DFT (r2SCAN) run on CaLa3O4Se3(102) surface (Amm2) finished: specific surface energy = 0.6 J/m^2
r2SCAN+rVV10 run on Au2GeF8 (P-1), (01-1) surface finished: specific surface energy = 0.2 J/m^2
DFT (r2SCAN) run on MnAl3 (Cmcm), (111) surface finished: specific surface energy = 1.1 J/m^2
r2SCAN+rVV10 run on LuMg2S3(10-12) surface (P-3m1) finished: specific surface energy = 0.7 J/m^2
HSEsol run on RbNaSe(100) surface (P4/nmm), t_film = 7.2 Å (remark: doubtful: it includes the strain energy of another functional's geometry) finished: specific surface energy = 0.4 J/m^2
r2SCAN+rVV10 run on (SF3)(BF4) (I-42m), (112) surface finished: specific surface energy = 0.1 J/m^2